DFT results

Sr2PdSn6 (space group P-3m1) was studied in r²SCAN, where its interband ε_2 at 3 eV equals 12 and its interband ε_2 at 5 eV equals 5.4.